Q: What does HSE06 give for tetragonal Sr2Ag4ZnGe3 in P-4m2?
A: The calculated bandgap is 0.00 eV.

Q: What does r2SCAN give for monoclinic HgSb2Se2Cl2 in C2/m (ε_biax = +2.4% in the (001) plane, all other strains zero)?
A: The calculated bandgap is 1.18 eV.

Q: What does HSE06 give for rhombohedral KNa2NpF6 in R3?
A: The calculated bandgap is 3.11 eV.

Q: What does r2SCANh+SOC give for rhombohedral InGa4Al3Sb8 in R3m?
A: The calculated bandgap is 0.60 eV.

Task: estimate the rev-vdW-DF2 result for a sheet of HfSSe in P21/m (2 layers).
Answer: calculated bandgap 0.61 eV

Task: estimate the HSE06 result for trigonal Cs3CaGe2Cl9 in P-3m1.
Answer: calculated bandgap 3.31 eV

Task: estimate the r2SCAN result for Li3InN2 in Ia-3.
Answer: calculated bandgap 1.65 eV

Task: estimate the r2SCAN result for orthorhombic Be2(BO3)F in Pbca.
Answer: calculated bandgap 7.27 eV

Q: What does HSE06 give for Sc4SiTe2Se in P2/m?
A: The calculated bandgap is 0.00 eV.

Task: estimate the LDA (VWN) result for cubic calcium scandate (CaSc2O4) in Fd-3m.
Answer: calculated bandgap 3.64 eV

Task: estimate the PBE0 result for cubic silicon pyrophosphate in Pa-3.
Answer: calculated bandgap 8.75 eV

Task: estimate the LDA result for orthorhombic TiRhPdAg in Pmmm (lattice parameters set to ZrRhPdAg values).
Answer: calculated bandgap 0.00 eV

Task: estimate the LAK result for triclinic KAg2SbS3 in P-1.
Answer: calculated bandgap 2.34 eV

Task: estimate the HSE06 result for tetragonal HfCo2Ag in P4/mmm (lattice parameters set to HfCo2Cu values).
Answer: calculated bandgap 0.00 eV

Task: estimate the r2SCAN result for tetragonal ErSF in P4/nmm (remark: 4f levels left out).
Answer: calculated bandgap 1.75 eV

Task: estimate the r2SCAN+D3(BJ) result for monoclinic C12H12S4 in P21/c (under 3 GPa).
Answer: calculated bandgap 1.24 eV

Q: What does HSE06 give for orthorhombic tin(IV) fluoride (SnF4) in Cmmm?
A: The calculated bandgap is 5.76 eV.

Q: What does HSE06 give for triclinic Ba2MoO5 in P1?
A: The calculated bandgap is 3.91 eV.

Task: estimate the r2SCAN result for tetragonal CoAuCuIn in P42/mmc (remark: not the ground state; doubtful).
Answer: calculated bandgap 0.00 eV

Q: What does r2SCAN give for monoclinic Ni3Bi2Se2 in C2/m?
A: The calculated bandgap is 0.00 eV.

Task: estimate the r2SCAN result for tetragonal Zr10CoSb5 in I422.
Answer: calculated bandgap 0.00 eV

Q: What does GW (G0W0 from HSE06) give for rhombohedral ordered Sn0.5Ge0.5Te in R3m?
A: The calculated bandgap is 0.38 eV.

Q: What does DD-r2SCANH give for monoclinic In2ScAl5N8 in Cm?
A: The calculated bandgap is 3.80 eV.

Task: estimate the HSE06 result for rhombohedral MgSc2SnO6 in R3.
Answer: calculated bandgap 5.58 eV